First-principles data

compound; symmetry; theory; remark; result
Ca4MgZnO6; C2/m; BEEF-vdW; -; conventional cell volume (24 atoms) 307.6 Å³
K2RbP; Fm-3m; MACE-MPA-0+D3(BJ) (machine-learned potential); -; "volume of the unit cell 475.6 Å³; number of formula units Z 4"
BiPdBaO6; P312; SevenNet-0 (machine-learned potential); -; volume of the unit cell (9 atoms) 152.7 Å³
In2SeS; Pm; rev-vdW-DF2; -; "cell volume V 455.6 Å³; number of atoms in the cell 16; volume per atom 28.47 Å³"
Be4BaKAs4; P4/mmm; DFT-PBE; -; unit-cell volume (Z = 1) 199.2 Å³
PbRb2P4O12; I-4; DFT-r2SCAN; -; "volume of the unit cell 600.0 Å³; number of formula units Z 2"
Cd4CsSb3; P4/mmm; r2SCAN+rVV10; -; "unit-cell volume 253.8 Å³; number of atoms in the cell 8; volume per atom 31.72 Å³"
W2NbCN2; C2; DFT-PBEsol; -; "unit cell volume 123.8 Å³; number of formula units Z 2"
KTl3Bi2O8B2; P1; DFT-r2SCAN; -; cell volume (Z = 1) 289.4 Å³
KTiO2(OH)·H2O; P1; DFT-HSE06; -; "unit cell volume 452.5 Å³; number of atoms in the cell 36; volume per atom 12.57 Å³"
Al3W8C; P422; DFT-r2SCAN; -; "cell volume V 172.5 Å³; number of atoms in the cell 12"
FeSbS2Se2; P-6m2; rVV10; not the ground state; "unit cell volume 130.9 Å³; number of formula units Z 1; volume per atom 21.81 Å³"
HgCd3S4; Pm-3m; MS-PBEl; -; unit cell volume (8 atoms) 166.9 Å³
Co6TbGe6; P6/mmm; DFT-PBE; -; "unit cell volume 177.3 Å³; number of atoms in the cell 13"
calcium fluoride (CaF2); P4_2/mnm; DFT-PBE; -; unit-cell volume (6 atoms) 98.25 Å³
Ba2Ga3Al; Fmmm; DFT-r2SCAN; -; "conventional cell volume 1414 Å³; number of atoms in the cell 48"
In2NP; P3m1; DFT-PBE; -; volume of the conventional unit cell (Z = 1) 83.48 Å³
ZrHfSrBaO6; Pmmm; optB88-vdW; -; "cell volume 145.9 Å³; number of atoms in the cell 10"
rhombohedral CuScO2; -; rigid-ion Morse (force field); -; "cell volume (hexagonal axes) 152.7 Å³; number of atoms in the cell 12"
C; C2/m; GFN1-xTB (tight binding); -; "conventional cell volume (12 atoms) 71.82 Å³; volume per atom 5.985 Å³"
Al3Fe2Mn; Cmmm; DFT-r2SCAN; -; "volume of the conventional unit cell 185.7 Å³; number of formula units Z 2"
Ta2LiNaS6; Cmmm; DFT-PBEsol; -; "unit cell volume 393.8 Å³; number of atoms in the cell 20"
Cr2MnO6; P2_1; r2SCAN+U; -; "unit-cell volume 169.4 Å³; number of formula units Z 2; volume per atom 9.410 Å³"
AgLiO2; Pnma; DFT-r2SCAN; -; "volume of the unit cell 179.5 Å³; number of formula units Z 4; volume per atom 11.22 Å³"